r²SCAN with HSE06 band edges gives an arsenic monovacancy (VAs) in Ca4AsPO (I4mm) (growth conditions most conducive to defect formation) (remark: further charges may be stable) an E_f(q = +3, E_F = E_VBM) of -2.03 eV, an E_f(q = +2, E_F = E_VBM) of -1.85 eV, an E_f(q = +1, E_F = E_VBM) of -0.89 eV and an E_f(q = 0, E_F = E_VBM) of 1.14 eV.
r²SCAN+U predicts that AgMnScCl6 (P-31c) has a nearest-neighbour Sc–Cl distance of 2.50 Å, a nearest-neighbour Mn–Cl distance of 2.54 Å and a nearest-neighbour Ag–Cl distance of 2.77 Å.